Task: estimate the HSE06 with spin–orbit coupling result for p-type transport in SnHgAg2S4 in I-42m, no. 121.
Answer: highest power factor over relaxation time (with a coefficient of at least 100 microvolt per K, 300 K) 11 ×10¹⁰ W/(m K² s)

Q: What does SevenNet-0 (machine-learned potential) give for KRbO2 in Aem2, no. 39 (1 + 1 superlattice)?
A: The bulk modulus is 32 GPa.

Task: estimate the r2SCAN+rVV10 result for NpY3Rb3S8 in R-3m, no. 166.
Answer: mean Bader basin volume (Rb) 28.0 Å³, mean Bader basin volume (Y) 14.6 Å³, mean Bader basin volume (Np) 19.1 Å³ and mean Bader basin volume (S) 33.7 Å³

Task: estimate the r²SCAN result for HgCuO2 in P2_1/c, no. 14.
Answer: density 9.42 g/cm³, energy above competing phases 47 meV/atom and cohesive energy 3.05 eV/atom

Task: estimate the r²SCAN result for Ba2P2O7 in Pnma.
Answer: electrons per atom (filled shells, Ba 5p) 5.9, band centre from the valence band top (filled shells, Ba 5p) -9.99 eV, electrons per atom (filled shells, P 3p) 1.1, band centre from the valence band top (filled shells, P 3p) -4.83 eV, electrons per atom (filled shells, O 2p) 5.1 and band centre from the valence band top (filled shells, O 2p) -2.37 eV

Task: estimate the rVV10 result for C3H6N8 in P-1, no. 2 (remark: doubtful).
Answer: hole mass (harmonic mean over directions) 2.622 m_e

Q: What does r2SCAN+rVV10 give for NaBrCl3 in P1, no. 1?
A: The distance to the next valence band is 0.19 eV.

Task: estimate the r²SCAN result for Cu3Ba6N5 in P4_2mc, no. 105.
Answer: energy above hull 7 meV/atom, cohesive energy 3.95 eV/atom and density 5.71 g/cm³

Task: estimate the r²SCAN result for a (010) slab of monazite-type yttrium phosphate (terminated by half a layer of O over O, from the bulk band edges).
Answer: surface ionization energy 7.8 eV

Q: What does r2SCAN+rVV10 with HSE06 band edges give for TiGe2(010) [Fddd]/AuI(001) [P4_2/ncm] (remark: this method failed a lab check: a barrier's change between two metals on one substrate)?
A: The electron barrier is 1.28 eV and the hole barrier is 0.83 eV.

Q: What does r²SCAN give for Ca3Ni8In4 in P63mc?
A: The electrons per atom (filled shells, Ni 3d) is 8.9, the band centre from the Fermi level (filled shells, Ni 3d) is -1.66 eV, the electrons per atom (filled shells, In 5s) is 1.4, the band centre from the Fermi level (filled shells, In 5s) is -6.08 eV, the electrons per atom (filled shells, In 5p) is 2.7 and the band centre from the Fermi level (filled shells, In 5p) is -2.75 eV.

Task: estimate the r²SCAN result for Zn11MgSr in C2/m, no. 12.
Answer: permittivity at 633 nm (ε1) -26 and permittivity at 633 nm (ε2) 32